- tetragonal ZrTiCu4 (P4/mmm, tetragonal): r2SCAN L* 77, colour parameter a* -1, CIELAB b* (+ yellow, − blue) 4, CIELAB chroma C* 4
- monoclinic Ag6SeF5 (C2/m, monoclinic): r2SCAN L* 47, colour parameter a* -1, CIELAB b* (+ yellow, − blue) 2, CIELAB chroma C* 2
- tetragonal LaRuIrB2 (I-4m2, tetragonal): r2SCAN L* 70, colour parameter a* 0.00, CIELAB b* (+ yellow, − blue) 0.00, CIELAB chroma C* 0.00
- Co3Rh (Pmm2): r2SCAN L* 85, colour parameter a* 0.00, CIELAB b* (+ yellow, − blue) 1, CIELAB chroma C* 1
- AgAu5Al2 (Immm): r2SCAN L* 87, colour parameter a* 1, CIELAB b* (+ yellow, − blue) 6, CIELAB chroma C* 6
- orthorhombic CaNi5P2 (Immm, orthorhombic): r2SCAN L* 77, colour parameter a* 2, CIELAB b* (+ yellow, − blue) 3
- monoclinic PdSn4P2 (P2/m, monoclinic): r²SCAN+rVV10 L* 75, colour parameter a* -2, CIELAB b* (+ yellow, − blue) 5, CIELAB chroma C* 6
- Y2ScRhGa3Ge2 (Amm2): r2SCAN L* 76, colour parameter a* 2, CIELAB b* (+ yellow, − blue) -4, CIELAB chroma C* 4
- BaPt2Bi2 (P21/m): r²SCAN+rVV10 L* 72, colour parameter a* 4, CIELAB b* (+ yellow, − blue) 4, CIELAB chroma C* 6
- YCuIn2 (I4/mmm): r2SCAN L* 83, colour parameter a* -1, CIELAB b* (+ yellow, − blue) 1, CIELAB chroma C* 2
- cubic Li3Ni4Ge4 (I-43m, cubic): r2SCAN L* 77, colour parameter a* -8, CIELAB b* (+ yellow, − blue) -2, CIELAB chroma C* 8
- hexagonal Ca3PdAl3Si2 (P-62m, hexagonal): r2SCAN L* 78, colour parameter a* -3, CIELAB b* (+ yellow, − blue) 4, CIELAB chroma C* 5
- cubic Zr2CoRu (Fm-3m, cubic): r2SCAN L* 75, colour parameter a* -1, CIELAB b* (+ yellow, − blue) -3, CIELAB chroma C* 3
- hexagonal CrNi7 (P-6m2, hexagonal): r2SCAN L* 84, colour parameter a* 1, CIELAB b* (+ yellow, − blue) 6, CIELAB chroma C* 6
- tetragonal CoRh4Pt (P4/mmm, tetragonal): r2SCAN L* 91, colour parameter a* -1, CIELAB b* (+ yellow, − blue) 4, CIELAB chroma C* 4
- orthorhombic Sc12Ni5In (Immm, orthorhombic): r2SCAN L* 78, colour parameter a* -1, CIELAB b* (+ yellow, − blue) 5, CIELAB chroma C* 5
- tetragonal Ca5PdGa2 (I4/mcm, tetragonal): r2SCAN L* 82, colour parameter a* 0.00, CIELAB b* (+ yellow, − blue) 2, CIELAB chroma C* 2
- hexagonal Ta2GaB (P6_3/mmc, hexagonal): r2SCAN L* 74, colour parameter a* 1, CIELAB b* (+ yellow, − blue) 4, CIELAB chroma C* 4
- LaRh2Al3 (P6/mmm): r2SCAN L* 73, colour parameter a* 1, CIELAB b* (+ yellow, − blue) 0.00, CIELAB chroma C* 1
- tetragonal TiNi2Al3 (P4/mmm, tetragonal): r2SCAN L* 78, colour parameter a* 1, CIELAB b* (+ yellow, − blue) 8, CIELAB chroma C* 8
- tetragonal Nb2VGe2 (P4/mbm, tetragonal): r2SCAN L* 77, colour parameter a* 2, CIELAB b* (+ yellow, − blue) 2, CIELAB chroma C* 3
- tetragonal Nb5ZnSb2 (I4/mcm, tetragonal): r2SCAN L* 79, colour parameter a* 1, CIELAB b* (+ yellow, − blue) 3, CIELAB chroma C* 3
- Y8NSe3S3 (R-3m): r2SCAN L* 75, colour parameter a* 7, CIELAB b* (+ yellow, − blue) 10, CIELAB chroma C* 12
- orthorhombic MnCo2 (Cmmm, orthorhombic): r2SCAN L* 78, colour parameter a* 4, CIELAB b* (+ yellow, − blue) 3, CIELAB chroma C* 5